Computed values

With DFT-r2SCAN, we obtain for BaSn2Te3 (C2/c) a mean distance from the Te site to its 2 nearest neighbours of 2.934 Å.